Compound, Space group, Functional, Result
La6RuPd2, P2_1/c, DFT (r2SCAN), energy above hull 36 meV/atom; cohesive energy 4.71 eV/atom; states at Fermi level 1.01 per eV per atom; unenhanced Sommerfeld coefficient 21.33 mJ/(mol K²); density 6.77 g/cm³
MgZr3Ni8, R3m, DFT (r2SCAN), energy above hull 17 meV/atom; cohesive energy 5.06 eV/atom; states at Fermi level 0.67 per eV per atom; unenhanced Sommerfeld coefficient 19.0 mJ/(mol K²); density 7.89 g/cm³
Ni5SiSb, P4/mmm, DFT (r2SCAN), energy above hull 60 meV/atom; cohesive energy 4.62 eV/atom; states at Fermi level 0.45 per eV per atom; unenhanced Sommerfeld coefficient 7.49 mJ/(mol K²); density 8.52 g/cm³; formation energy with spin-orbit coupling -0.260 eV/atom
AgS, Cmcm, DFT (r2SCAN), energy above hull 37 meV/atom; cohesive energy 2.98 eV/atom; states at Fermi level 0.31 per eV per atom; unenhanced Sommerfeld coefficient 1.48 mJ/(mol K²); density 5.29 g/cm³
La8CoNi2Ru, P2/m, DFT (r2SCAN), energy above hull 69 meV/atom; cohesive energy 4.46 eV/atom; states at Fermi level 0.78 per eV per atom; unenhanced Sommerfeld coefficient 22.0 mJ/(mol K²); density 6.24 g/cm³
Ag2AuZn4, Cmmm, DFT (r2SCAN), energy above hull 60 meV/atom; cohesive energy 2.21 eV/atom; states at Fermi level 0.25 per eV per atom; unenhanced Sommerfeld coefficient 4.13 mJ/(mol K²); density 9.63 g/cm³; formation energy with spin-orbit coupling -0.067 eV/atom
La2TaRh3As4, P-4m2, DFT (r2SCAN), energy above hull 128 meV/atom; cohesive energy 5.34 eV/atom; states at Fermi level 0.39 per eV per atom; unenhanced Sommerfeld coefficient 9.1 mJ/(mol K²); density 9.20 g/cm³; formation energy with spin-orbit coupling -0.974 eV/atom
Zr4TaZn5, P4/mmm, DFT (r2SCAN), energy above hull 89 meV/atom; cohesive energy 4.03 eV/atom; states at Fermi level 0.26 per eV per atom; unenhanced Sommerfeld coefficient 6.1 mJ/(mol K²); density 8.14 g/cm³; formation energy with spin-orbit coupling -0.218 eV/atom
LaYRu, P2_1/c, DFT (r2SCAN), energy above hull 58 meV/atom; cohesive energy 5.05 eV/atom; states at Fermi level 0.49 per eV per atom; unenhanced Sommerfeld coefficient 3.48 mJ/(mol K²); density 6.21 g/cm³
Eu4MgTi3O12, P-1, DFT (r2SCAN), energy above hull 0.0 meV/atom; cohesive energy 6.33 eV/atom; states at Fermi level 1.01 per eV per atom; unenhanced Sommerfeld coefficient 47.8 mJ/(mol K²); density 6.84 g/cm³
LaAgIn2, I4/mmm, DFT (r2SCAN), energy above hull 38 meV/atom; cohesive energy 3.38 eV/atom; states at Fermi level 0.44 per eV per atom; unenhanced Sommerfeld coefficient 4.16 mJ/(mol K²); density 7.75 g/cm³
Ti2NbMo, F-43m, DFT (r2SCAN), energy above hull 33 meV/atom; cohesive energy 5.39 eV/atom; states at Fermi level 1.02 per eV per atom; unenhanced Sommerfeld coefficient 9.60 mJ/(mol K²); density 7.00 g/cm³
Mg6In2Al, C2/c, DFT (r2SCAN), energy above hull 74 meV/atom; cohesive energy 2.10 eV/atom; states at Fermi level 0.42 per eV per atom; unenhanced Sommerfeld coefficient 9.00 mJ/(mol K²); density 3.36 g/cm³
RhInSn2, Cmcm, DFT (r2SCAN), energy above hull 127 meV/atom; cohesive energy 3.84 eV/atom; states at Fermi level 0.36 per eV per atom; unenhanced Sommerfeld coefficient 3.44 mJ/(mol K²); density 8.78 g/cm³; formation energy with spin-orbit coupling -0.247 eV/atom
LaNiZn, C2/m, DFT (r2SCAN), energy above hull 0.0 meV/atom; cohesive energy 3.71 eV/atom; states at Fermi level 0.62 per eV per atom; unenhanced Sommerfeld coefficient 4.35 mJ/(mol K²); density 7.31 g/cm³
Pd5AuIn4, P4/mmm, DFT (r2SCAN), energy above hull 27 meV/atom; cohesive energy 3.86 eV/atom; states at Fermi level 0.32 per eV per atom; unenhanced Sommerfeld coefficient 7.6 mJ/(mol K²); density 11.5 g/cm³; formation energy with spin-orbit coupling -0.505 eV/atom
Zr2Cu2Sn, Cmmm, DFT (r2SCAN), energy above hull 65 meV/atom; cohesive energy 4.84 eV/atom; states at Fermi level 0.74 per eV per atom; unenhanced Sommerfeld coefficient 8.70 mJ/(mol K²); density 7.92 g/cm³; formation energy with spin-orbit coupling -0.354 eV/atom
Pd2AsO4, P-1, DFT (r2SCAN), energy above hull 135 meV/atom; cohesive energy 3.94 eV/atom; states at Fermi level 0.28 per eV per atom; unenhanced Sommerfeld coefficient 4.69 mJ/(mol K²); density 6.39 g/cm³
Y4NpN5, I4/m, DFT (r2SCAN), energy above hull 0.0 meV/atom; cohesive energy 6.37 eV/atom; states at Fermi level 0.22 per eV per atom; unenhanced Sommerfeld coefficient 5.2 mJ/(mol K²); density 7.49 g/cm³; formation energy with spin-orbit coupling -1.891 eV/atom
Pt2As, C2/m, DFT (r2SCAN), energy above hull 78 meV/atom; cohesive energy 4.97 eV/atom; states at Fermi level 0.30 per eV per atom; unenhanced Sommerfeld coefficient 2.16 mJ/(mol K²); density 14.95 g/cm³; formation energy with spin-orbit coupling -0.195 eV/atom
CrPd5P, P4/mmm, DFT (r2SCAN), energy above hull 0.0 meV/atom; cohesive energy 4.29 eV/atom; states at Fermi level 0.50 per eV per atom; unenhanced Sommerfeld coefficient 8.26 mJ/(mol K²); density 9.79 g/cm³
Cu6Au2Ge, P2/m, DFT (r2SCAN), energy above hull 92 meV/atom; cohesive energy 3.73 eV/atom; states at Fermi level 0.29 per eV per atom; unenhanced Sommerfeld coefficient 6.21 mJ/(mol K²); density 11.45 g/cm³; formation energy with spin-orbit coupling 0.046 eV/atom
LaCoGa, P21/c, DFT (r2SCAN), energy above hull 69 meV/atom; cohesive energy 4.22 eV/atom; states at Fermi level 0.62 per eV per atom; unenhanced Sommerfeld coefficient 4.41 mJ/(mol K²); density 7.16 g/cm³
Rb2CaV3F12, R-3m, r2SCAN+U, energy above hull 26 meV/atom; states at Fermi level 0.19 per eV per atom; unenhanced Sommerfeld coefficient 8.3 mJ/(mol K²); density 3.37 g/cm³
BaLa3, P4/mmm, DFT (r2SCAN), energy above hull 64 meV/atom; cohesive energy 3.39 eV/atom; states at Fermi level 1.03 per eV per atom; unenhanced Sommerfeld coefficient 9.72 mJ/(mol K²); density 5.25 g/cm³
Ta6Cu8Be15, Fm-3m, DFT (r2SCAN), energy above hull 0.0 meV/atom; cohesive energy 4.92 eV/atom; states at Fermi level 0.19 per eV per atom; unenhanced Sommerfeld coefficient 13.1 mJ/(mol K²); density 9.22 g/cm³; formation energy with spin-orbit coupling -0.233 eV/atom
VRuPt2, P4/mmm, DFT (r2SCAN), energy above hull 28 meV/atom; cohesive energy 6.02 eV/atom; states at Fermi level 0.69 per eV per atom; unenhanced Sommerfeld coefficient 6.52 mJ/(mol K²); density 15.82 g/cm³; formation energy with spin-orbit coupling -0.431 eV/atom
HfSbS4, C2/m, r2SCAN+rVV10, energy above hull 73 meV/atom; cohesive energy 4.61 eV/atom; states at Fermi level 0.31 per eV per atom; unenhanced Sommerfeld coefficient 4.44 mJ/(mol K²); density 5.11 g/cm³; formation energy with spin-orbit coupling -0.969 eV/atom
BaPt2Ge2, I4/mmm, DFT (r2SCAN), energy above hull 81 meV/atom; cohesive energy 5.00 eV/atom; states at Fermi level 0.44 per eV per atom; unenhanced Sommerfeld coefficient 5.15 mJ/(mol K²); density 10.38 g/cm³; formation energy with spin-orbit coupling -0.746 eV/atom
ordered AuSb0.5As0.5, R-3m, DFT (r2SCAN), energy above hull 113 meV/atom; cohesive energy 2.99 eV/atom; states at Fermi level 0.44 per eV per atom; unenhanced Sommerfeld coefficient 2.08 mJ/(mol K²); density 11.54 g/cm³; formation energy with spin-orbit coupling 0.065 eV/atom
SmNiB4, I4/mmm, DFT (r2SCAN), energy above hull 0.0 meV/atom; states at Fermi level 0.29 per eV per atom; unenhanced Sommerfeld coefficient 4.14 mJ/(mol K²); density 6.78 g/cm³
ordered YIn2.5Ga0.5, Pbam, DFT (r2SCAN), energy above hull 25 meV/atom; cohesive energy 3.40 eV/atom; states at Fermi level 0.45 per eV per atom; unenhanced Sommerfeld coefficient 4.28 mJ/(mol K²); density 7.18 g/cm³